Simulation summary

formula; space group; functional; remark; result
CrPt12Zn3; P4/mmm; PET-OMat-S (machine-learned potential); -; cell volume (Z = 1) 240.4 Å³
Pb3Sn; P-4m2; r2SCAN; -; "cell volume 161.2 Å³; number of formula units Z 1"
Zn4CdSe3Te2; #44; PBEsol; -; "cell volume 513.4 Å³; number of atoms in the cell 20"
NiRuCoAl; #47; HSE06; doubtful; "cell volume 50.16 Å³; number of atoms in the cell 4"
AlPdTi; #194; MACE-MPA-0 (machine-learned potential); -; "cell volume 92.39 Å³; number of formula units Z 2"
NiCoGe2; #26; PBEsol; -; "cell volume (Z = 2) 103.0 Å³; volume per atom 12.87 Å³"
YRaKB6O12; #146; r2SCAN; -; "cell volume (hexagonal axes) 805.8 Å³; number of atoms in the cell 63; volume per atom 12.79 Å³"
Cu8Sn3GeS12; P1; HSE06; -; "cell volume (24 atoms) 478.3 Å³; volume per atom 19.93 Å³"
Al6CuAgIr2; #156; PBEsol; -; "cell volume 157.4 Å³; number of formula units Z 1"
germanium telluride; #156; r2SCAN+rVV10; -; "cell volume (2 atoms) 61.75 Å³; volume per atom 30.88 Å³"
C8H12O2; #14; r2SCAN+rVV10; -; "cell volume (Z = 2) 322.1 Å³; volume per atom 7.320 Å³"
HYO2; #31; PBE; -; "cell volume 93.91 Å³; number of formula units Z 2"
PdNb2; #69; PET-OMat-S (machine-learned potential); -; "cell volume 206.0 Å³; number of formula units Z 4; volume per atom 17.16 Å³"
AuPt5; #123; TM; -; "cell volume 92.29 Å³; number of formula units Z 1; volume per atom 15.38 Å³"
hexagonal GaYO3; #185; HSE06; -; cell volume (30 atoms) 367.5 Å³
V3C2Si; #194; PBEsol; -; "cell volume 123.2 Å³; number of formula units Z 2"
cubic MoBaO3; -; PBEsol; -; cell volume (5 atoms) 64.64 Å³
delafossite CoPdO2; -; PBE; -; "cell volume (hexagonal axes) 126.5 Å³; number of formula units Z 3"
SnHgAg2Te2S2; #5; r2SCAN; -; "cell volume 461.3 Å³; number of formula units Z 2; volume per atom 28.83 Å³"
NbTl3Te4; #217; HSE06; -; "cell volume 591.5 Å³; number of formula units Z 2"
tungsten ditelluride; #160; rev-vdW-DF2; -; "cell volume (hexagonal axes, 9 atoms) 232.8 Å³; volume per atom 25.87 Å³"
SrS2; C2/c; PBEsol; -; "cell volume 294.2 Å³; number of atoms in the cell 12"
TlMnOF3; #4; PBE+U; -; "cell volume 179.8 Å³; number of atoms in the cell 12"
C49-titanium disilicide; -; PET-OMAD-S (machine-learned potential); -; "cell volume 167.0 Å³; number of formula units Z 4; volume per atom 13.91 Å³"